Computed values

Cu2ZnSnS4 (I-42m), electrons by HSE06 + spin-orbit coupling => largest ratio of power factor to scattering time at room temperature 3.4 ×10¹⁰ W/(m K² s), largest ratio of power factor to scattering time at 600 K 11 ×10¹⁰ W/(m K² s), largest ratio of power factor to scattering time at 900 K 21 ×10¹⁰ W/(m K² s)
LaAg3 (Cmcm) by r²SCAN => density of electronic states at εF 0.49 per eV per atom